{"formula": "monoclinic Cu2HgSeSiTe3", "sg": "Cm", "case": "point defect V_Se, under the most favorable growth conditions for the defect", "xc": "r²SCAN+rVV10 with HSE06 band edges", "E_form (EF at midgap) [eV]": 1.57}
{"formula": "B3 MgS", "case": "point defect F_S, under the most favorable growth conditions for the defect", "xc": "r²SCAN with HSE06 band edges", "E_form (EF at midgap) [eV]": 0.75}